| Compound | Space group | System | Functional | Remark | Result |
|---|---|---|---|---|---|
| La2AsSe | P4/mmm, #123 | - | OFR2 | doubtful: it includes the strain energy of another functional's geometry | formation energy -1.99 eV per atom |
| YScO2Te | P21/m | - | DFT (r2SCAN) | - | elastic constant (C11) 139 GPa; elastic constant (C12) 40.7 GPa; elastic constant (C13) 61.6 GPa; elastic constant (C22) 176 GPa; elastic constant (C23) 65.1 GPa; elastic constant (C33) 181 GPa |
| Al3Fe2Mn | Pmmm, #47 | double counting: fixed, bands: r2scan, kelvin: 600 | r2SCAN+DMFT at 600 K with a fixed double counting, paramagnetic | - | paramagnet's gap by DMFT 0.0 eV; lasting local moment by DMFT 2.44 μB; largest instantaneous local moment along one axis by DMFT 2.85 μB |
| Pt3NiFe2 | Cmmm, #65 | - | DFT-PBEsol | - | plasma energy (carriers by spin, majority) 5.3 eV; states at Fermi level (carriers by spin, majority) 0.21 per eV per atom; electron phonon coupling lambda (carriers by spin, majority) 0.15; transport electron phonon coupling (carriers by spin, majority) 0.13; plasma energy (carriers by spin, minority) 2.4 eV; states at Fermi level (carriers by spin, minority) 0.62 per eV per atom |
| crystalline Zr3MoN4 deposited on a-ZrO2, interfacial oxygen 4.5 nm⁻² | - | - | DFT (r2SCAN) | a learned potential made the glass | work function of the parted electrode 5.869 eV |
| τ-Ni21Sc2B6 | - | - | DFT (r2SCAN) | - | log moment slope with log volume 5.89; hydrostatic bulk modulus 230 GPa |
| C20H32MnN6O12 | P-1, #2 | - | r2SCAN+rVV10 | - | energy above hull 133 meV/atom; cohesive energy 4.67 eV/atom; density 1.58 g/cm³ |
| PdAg5Au4 | P4/mmm | - | DFT (r2SCAN) | - | electrons per atom (filled shells, Pd 4d) 9.5; band centre from the Fermi level (filled shells, Pd 4d) -2.04 eV; electrons per atom (filled shells, Ag 4d) 9.9; band centre from the Fermi level (filled shells, Ag 4d) -4.57 eV; electrons per atom (filled shells, Au 5d) 9.8; band centre from the Fermi level (filled shells, Au 5d) -4.34 eV |
| C15H20Cl2N2Ru | P-1, #2 | - | r2SCAN+rVV10 | - | nearest neighbours (H–C) 1.08 Å; nearest neighbours (C–C) 1.35 Å; nearest neighbours (N–C) 1.36 Å; nearest neighbours (Ru–C) 2.06 Å; nearest neighbours (H–Cl) 2.34 Å; nearest neighbours (Ru–Cl) 2.43 Å |
| RbTlI2 | P4/mmm | - | r2SCAN+rVV10 | - | field gradient Vzz (I) -8.45 ×10²¹ V/m²; field gradient's asymmetry (I) 0.86; quadrupole coupling size (I) 141 MHz; highest NQR line (I) 38.0 MHz |
| Cr2W6V3 | C2/m, #12 | - | DFT (r2SCAN) | - | nearest neighbours (Cr–Cr) 2.52 Å; nearest neighbours (V–W) 2.62 Å; nearest neighbours (W–W) 2.67 Å |
| BaFe2OS2 | Pmmn | - | DFT (r2SCAN) | - | vibrational free energy (50 K) 40 meV/atom; vibrational free energy (100 K) 37 meV/atom; vibrational free energy (200 K) 20 meV/atom; vibrational free energy (298 K) -7 meV/atom; vibrational free energy (600 K) -129 meV/atom; vibrational free energy (1000 K) -350 meV/atom |
| Zn7AuBa2 | P-4m2, #115 | - | DFT (r2SCAN) | - | absorption of a small sphere in water (400 to 700 nm) 23 μm²/μm³; absorption of a small sphere in water (700 to 1350 nm) 4.4 μm²/μm³ |
| PdZnAg2F6 | P2_1/c, #14 | - | r2SCAN shifted to the HSE06 gap | - | onset of direct absorption at 1 per μm 3.32 eV; calculated onset above band gap 0.05 eV; onset of direct absorption at 10 per μm 3.40 eV; direct absorption at 589 nm 0.00 per μm; efficiency of an ideal solar cell 0.5 μm thick by direct absorption 2.1 % |
| InPtMg2Ba | I4mm, #107 | - | DFT (r2SCAN) | - | electrons per atom (filled shells, In 5p) 3.0; band centre from the Fermi level (filled shells, In 5p) -1.77 eV |
| MoW3Se6S2 | P3m1, #156 | - | r2SCAN and r2SCAN+rVV10 | - | refractive indices for light polarised (across c) 3.821; refractive indices for light polarised (along c) 2.490 |
| CoFeHf | Imma, #74 | - | DFT (r2SCAN) | - | site moments (Hf) -0.41 μB; site moments (Fe) 2.51 μB; site moments (Co) 1.34 μB |
| GaAsAl4N2P4 | Cm, #8 | - | DFT-PBEsol | doubtful | mean electronic relative permittivity 9.894; long-wavelength refractive index (mean over directions) 3.146 |
| ZrTiMoPd | F-43m | - | DFT (r2SCAN) | - | volume 16.9 Å³ per atom |
| AgTeO4 | C2/c, #15 | - | DFT (r2SCAN) | - | hole mass (at 19° from a) 2.0 m_e; hole mass (at 19° from the normal to the ab plane) 3.9 m_e; hole mass (along b) 6.1 m_e |
| Pt4YCaSi4 | P4mm, #99 | - | DFT (r2SCAN) | - | width of hyperbolic range 0.00 eV; mean interband ε2 from 800 to 2500 nm 35 |
| Cr2ZnBaO8 | R-3, #148 | hole-type charge carriers | HSE06 with spin–orbit coupling | - | highest power factor over relaxation time (300 K) 24 ×10¹⁰ W/(m K² s); highest power factor over relaxation time (600 K) 30 ×10¹⁰ W/(m K² s); highest power factor over relaxation time (900 K) 29 ×10¹⁰ W/(m K² s) |
| Al3PtRhRu | Amm2, #38 | under biaxial strain of -3% in the (001) plane | PET-OMAD-S (machine-learned potential) | - | lowest optical phonon at the zone centre (negative if imaginary) 115.7 cm⁻¹ |
| C2/m Sr2Ru3O10(110) on Fm-3m NaI(100) | - | - | r2SCAN+rVV10 with HSE06 band edges | this method failed a lab check: a barrier's change between two metals on one substrate | electron barrier 3.75 eV; hole barrier 0.72 eV |